When chalcopyrite AlCuSe₂ is calculated with PET-OMat-S (machine-learned potential), the unit cell volume (Z = 4) is 354.6 Å³.
When Au₃Mg₂Ba (P4/mmm) is calculated with r2SCAN+rVV10, the conventional cell volume is 127.1 Å³ and the number of atoms in the cell is 6.
We ran r2SCAN+rVV10 on CuRb₂GeCl₅ (Cmc2₁) and found that its cell volume is 961.2 Å³, its number of formula units Z is 4 and its volume per atom is 26.70 Å³.
When Mn₃Si₆O₁₆ (P1) is calculated with r2SCAN+U+rVV10, the cell volume is 621.5 Å³ and the number of formula units Z is 2.
We ran r2SCAN meta-GGA on Ta₂B (I4/mcm) and found that its unit cell volume (12 atoms) is 163.0 Å³.
We ran r2SCAN meta-GGA on NbAlSrO₅ (C2/c) and found that its volume of the unit cell is 425.0 Å³, its number of atoms in the cell is 32 and its volume per atom is 13.28 Å³.
When Y₆Lu₅PbO₁₈ (Pm) is calculated with r2SCAN meta-GGA, the cell volume (60 atoms) is 877.8 Å³.
When YInAl2N4 (Pmmm) is calculated with DFT (PBEsol), the conventional cell volume (Z = 1) is 90.32 Å³ and the volume per atom is 11.29 Å³.
When SrRbBr₃ (Cmcm) is calculated with r2SCAN+rVV10, the cell volume V is 720.0 Å³ and the number of atoms in the cell is 20.
We ran r2SCAN meta-GGA on Lu₂YLa₃O₉ (P3m1) and found that its volume of the unit cell is 220.5 Å³, its number of atoms in the cell is 15 and its volume per atom is 14.70 Å³.
We ran DFT-LDA on Ni₁₆Ti₆Ge₇ (Fm3̄m) and found that its unit cell volume is 1384 Å³ and its number of atoms in the cell is 116.
We ran r2SCAN meta-GGA on CuSbAs₂ (I4̄2d) and found that its volume of the unit cell (Z = 4) is 386.7 Å³.